DFT results

formula & symmetry & functional & effective mass of electrons along the crystallographic b axis [m₀] & effective electron mass at 14° to the a* axis [m₀] & me* at 3° from the ab-plane normal [m₀] \\
\hline
C14H24AuKN2O6S2 & P-1 & r2SCAN+rVV10 & 0.65 & 6.5 & 27 \\